{"compound": "tetragonal LiZn2AlSe4(110)", "space_group": "#121", "method": "r2SCAN", "adsorption energy of whole H2 in r2SCAN [eV]": -0.14}